First-principles data

Calculations on In5Bi3 [Cmmm] with r²SCAN+rVV10 yield a Bi 6p electron count per atom (filled states) of 3.0 and an E_F-referenced center of mass of the occupied Bi 6p partial DOS of -2.87 eV. With r²SCAN+rVV10, we obtain for monoclinic Br6Cs2Li2Pb [C2/m] a Cs 5p electron count per atom (filled states) of 6.0, a Cs 5p-band center vs. VBM (occupied states) of -6.99 eV, a Pb 6s electron count per atom (filled states) of 2.0, a Pb 6s-band center vs. VBM (occupied states) of -6.21 eV, a Pb 6p electron count per atom (filled states) of 1.4 and a Br 4p electron count per atom (filled states) of 5.7. With r²SCAN, we obtain for tetragonal C3Sb4Sc10 [I4/mmm] a Sb 5p electron count per atom (filled states) of 4.0 and an E_F-referenced center of mass of the occupied Sb 5p partial DOS of -3.71 eV. With r²SCAN, we obtain for tetragonal PdRhSbSnSr [P4/nmm] a Rh 4d electron count per atom (filled states) of 8.6, an E_F-referenced center of mass of the occupied Rh 4d partial DOS of -2.35 eV, a Pd 4d electron count per atom (filled states) of 9.4, an E_F-referenced center of mass of the occupied Pd 4d partial DOS of -3.08 eV, a Sn 5s electron count per atom (filled states) of 1.4 and an E_F-referenced center of mass of the occupied Sn 5s partial DOS of -7.72 eV. With r²SCAN+rVV10, we obtain for monoclinic CeK3Pu2Se6 [C2/m] a Pu 5f electron count per atom (filled states) of 5.3, a Pu 5f-band center vs. VBM (occupied states) of -1.13 eV, a Se 4p electron count per atom (filled states) of 4.7 and a Se 4p-band center vs. VBM (occupied states) of -2.77 eV. With r²SCAN, we obtain for monoclinic MoNaO5Sb [P2_1/c] an O 2p electron count per atom (filled states) of 4.9 and an O 2p-band center vs. VBM (occupied states) of -2.56 eV. With r²SCAN+rVV10, we obtain for monoclinic C4H16In2N2Sb2Se7 [C2/c] a N 2p electron count per atom (filled states) of 3.1, a N 2p-band center vs. VBM (occupied states) of -8.29 eV, a H 1s electron count per atom (filled states) of 0.6, a H 1s-band center vs. VBM (occupied states) of -6.11 eV, an In 5s electron count per atom (filled states) of 1.0 and an In 5s-band center vs. VBM (occupied states) of -5.80 eV. With r²SCAN+U, we obtain for K3Cu2F7 [I4/mmm] a K 3p electron count per atom (filled states) of 6.0, a K 3p-band center vs. VBM (occupied states) of -11.73 eV, a Cu 3d electron count per atom (filled states) of 9.1, a Cu 3d-band center vs. VBM (occupied states) of -3.69 eV, a F 2p electron count per atom (filled states) of 5.8 and a F 2p-band center vs. VBM (occupied states) of -3.41 eV. Calculations on NiRhIr [Imm2] with r²SCAN yield a Ni 3d electron count per atom (filled states) of 8.8, an E_F-referenced center of mass of the occupied Ni 3d partial DOS of -1.96 eV, a Rh 4d electron count per atom (filled states) of 8.2, an E_F-referenced center of mass of the occupied Rh 4d partial DOS of -3.52 eV, an Ir 5d electron count per atom (filled states) of 7.9 and an E_F-referenced center of mass of the occupied Ir 5d partial DOS of -3.86 eV. Calculations on KSi2P3 [C2/c] with r²SCAN yield a K 3p electron count per atom (filled states) of 6.0, a K 3p-band center vs. VBM (occupied states) of -13.94 eV, a Si 3p electron count per atom (filled states) of 2.5, a P 3p electron count per atom (filled states) of 3.9 and a P 3p-band center vs. VBM (occupied states) of -2.67 eV. Calculations on orthorhombic CsPdRbSe2 [Imm2] with r²SCAN+rVV10 yield a Cs 5p electron count per atom (filled states) of 6.0, a Cs 5p-band center vs. VBM (occupied states) of -8.70 eV, a Rb 4p electron count per atom (filled states) of 6.0, a Rb 4p-band center vs. VBM (occupied states) of -11.50 eV, a Pd 4d electron count per atom (filled states) of 9.1 and a Pd 4d-band center vs. VBM (occupied states) of -2.33 eV. With r²SCAN, we obtain for tetragonal As8Au3O10Y10 [I4] an As 4p electron count per atom (filled states) of 3.6, an E_F-referenced center of mass of the occupied As 4p partial DOS of -3.48 eV, an O 2p electron count per atom (filled states) of 4.9 and an E_F-referenced center of mass of the occupied O 2p partial DOS of -5.09 eV.